First-principles data

* CsPt(SO₄)₂ [P-1]: r2SCAN meta-GGA total magnetic moment 0.00 μB/formula unit
* Ru₄SbAs₃ [Pm]: r2SCAN meta-GGA magnetic moment 0.00 μB per formula unit
* MoMn₃Ga₂C₂ [P3m1]: r2SCAN meta-GGA (remark: the magnetic order is undecided) total magnetization per formula unit 0.00 μB
* CoNi₂Ga [P4/mmm]: TM magnetic moment per formula unit 2.07 μB